DFT results

* ScIr3B4(0001) surface in P63/m, outermost layer half a plane of B, subsurface ScIr3B3: r2SCAN surface energy 2.48 J/m²
* Pr2Dy3Si4(11-1) surface in P21/c: r2SCAN surface energy 1.28 J/m²
* Cs7O2I3 in Cmmm, (021) surface: r²SCAN+rVV10 surface energy 0.21 J/m²
* Mg13Ag12Al4Ge16(110) surface in I-43m: PBEsol surface energy 0.68 J/m²